Ca3AgGa2 (Cmmm) by r2SCAN meta-GGA -> optical absorption per unit volume of a small spherical particle in water between 400 and 700 nm 32 μm²/μm³, optical absorption per unit volume of a small spherical particle in water between 700 and 1350 nm 5.2 μm²/μm³
BaMg2Rh (Cmcm) by r2SCAN meta-GGA -> optical absorption per unit volume of a small spherical particle in water between 400 and 700 nm 24 μm²/μm³, optical absorption per unit volume of a small spherical particle in water between 700 and 1350 nm 6.6 μm²/μm³
LaIr2P2 (P4/nmm) by r2SCAN meta-GGA -> optical absorption per unit volume of a small spherical particle in water between 400 and 700 nm 13 μm²/μm³, optical absorption per unit volume of a small spherical particle in water between 700 and 1350 nm 6.5 μm²/μm³
YAuGa (Pnma) by r2SCAN meta-GGA -> optical absorption per unit volume of a small spherical particle in water between 400 and 700 nm 20 μm²/μm³, optical absorption per unit volume of a small spherical particle in water between 700 and 1350 nm 6.0 μm²/μm³
ScNbZn4 (F-43m) by r2SCAN meta-GGA -> optical absorption per unit volume of a small spherical particle in water between 400 and 700 nm 14 μm²/μm³, optical absorption per unit volume of a small spherical particle in water between 700 and 1350 nm 5.1 μm²/μm³
HfNi5Ge (P4/mmm) by r2SCAN meta-GGA -> optical absorption per unit volume of a small spherical particle in water between 400 and 700 nm 12 μm²/μm³, optical absorption per unit volume of a small spherical particle in water between 700 and 1350 nm 2.4 μm²/μm³
MgAu6Zn2 (P-3m1) by r2SCAN meta-GGA -> optical absorption per unit volume of a small spherical particle in water between 400 and 700 nm 23 μm²/μm³, optical absorption per unit volume of a small spherical particle in water between 700 and 1350 nm 1.3 μm²/μm³
Pd4Cu2Ag (R-3m) by r2SCAN meta-GGA -> optical absorption per unit volume of a small spherical particle in water between 400 and 700 nm 19 μm²/μm³, optical absorption per unit volume of a small spherical particle in water between 700 and 1350 nm 4.7 μm²/μm³
Sr3In8Ga3 (Immm) by r2SCAN meta-GGA -> optical absorption per unit volume of a small spherical particle in water between 400 and 700 nm 12 μm²/μm³, optical absorption per unit volume of a small spherical particle in water between 700 and 1350 nm 4.0 μm²/μm³
Ba2Ni2Cu (Immm) by r2SCAN meta-GGA -> optical absorption per unit volume of a small spherical particle in water between 400 and 700 nm 18 μm²/μm³, optical absorption per unit volume of a small spherical particle in water between 700 and 1350 nm 5.7 μm²/μm³
Zr2WIn (P4/mmm) by r2SCAN meta-GGA -> optical absorption per unit volume of a small spherical particle in water between 400 and 700 nm 8.8 μm²/μm³, optical absorption per unit volume of a small spherical particle in water between 700 and 1350 nm 4.6 μm²/μm³
Ba3Au3Zn8 (Immm) by r2SCAN meta-GGA -> optical absorption per unit volume of a small spherical particle in water between 400 and 700 nm 21 μm²/μm³, optical absorption per unit volume of a small spherical particle in water between 700 and 1350 nm 6.7 μm²/μm³
Au4HgP10 (R3m) by r2SCAN meta-GGA -> optical absorption per unit volume of a small spherical particle in water between 400 and 700 nm 6.4 μm²/μm³, optical absorption per unit volume of a small spherical particle in water between 700 and 1350 nm 7.7 μm²/μm³
DyIr2Si2 (P4/nmm) by r2SCAN meta-GGA -> optical absorption per unit volume of a small spherical particle in water between 400 and 700 nm 18 μm²/μm³, optical absorption per unit volume of a small spherical particle in water between 700 and 1350 nm 6.6 μm²/μm³
Pd7Cu4Zn (P-3m1) by r2SCAN meta-GGA -> optical absorption per unit volume of a small spherical particle in water between 400 and 700 nm 20 μm²/μm³, optical absorption per unit volume of a small spherical particle in water between 700 and 1350 nm 4.5 μm²/μm³
CrAl7 (Fm-3m) by r2SCAN meta-GGA -> optical absorption per unit volume of a small spherical particle in water between 400 and 700 nm 7.9 μm²/μm³, optical absorption per unit volume of a small spherical particle in water between 700 and 1350 nm 2.6 μm²/μm³
MnNi4Zn3 (R-3m) by r2SCAN meta-GGA -> optical absorption per unit volume of a small spherical particle in water between 400 and 700 nm 20 μm²/μm³, optical absorption per unit volume of a small spherical particle in water between 700 and 1350 nm 6.5 μm²/μm³
ordered Zr0.5Ti0.5Fe (Fm-3m) by r2SCAN meta-GGA -> optical absorption per unit volume of a small spherical particle in water between 400 and 700 nm 14 μm²/μm³, optical absorption per unit volume of a small spherical particle in water between 700 and 1350 nm 6.5 μm²/μm³
Ca5Mg3 (Cmmm) by r2SCAN meta-GGA -> optical absorption per unit volume of a small spherical particle in water between 400 and 700 nm 52 μm²/μm³, optical absorption per unit volume of a small spherical particle in water between 700 and 1350 nm 3.8 μm²/μm³
Ta4Ni2N (Fd-3m) by r2SCAN meta-GGA -> optical absorption per unit volume of a small spherical particle in water between 400 and 700 nm 11 μm²/μm³, optical absorption per unit volume of a small spherical particle in water between 700 and 1350 nm 4.6 μm²/μm³
LaCuZn2 (F-43m) by r2SCAN meta-GGA -> optical absorption per unit volume of a small spherical particle in water between 400 and 700 nm 20 μm²/μm³, optical absorption per unit volume of a small spherical particle in water between 700 and 1350 nm 3.7 μm²/μm³
Ti3CrAl2 (Cmmm) by r2SCAN meta-GGA -> optical absorption per unit volume of a small spherical particle in water between 400 and 700 nm 10 μm²/μm³, optical absorption per unit volume of a small spherical particle in water between 700 and 1350 nm 3.0 μm²/μm³
ScTiSnC (P63mc) by r2SCAN meta-GGA -> optical absorption per unit volume of a small spherical particle in water between 400 and 700 nm 14 μm²/μm³, optical absorption per unit volume of a small spherical particle in water between 700 and 1350 nm 5.1 μm²/μm³
Ir3InAl2 (P4/mmm) by r2SCAN meta-GGA -> optical absorption per unit volume of a small spherical particle in water between 400 and 700 nm 16 μm²/μm³, optical absorption per unit volume of a small spherical particle in water between 700 and 1350 nm 8.2 μm²/μm³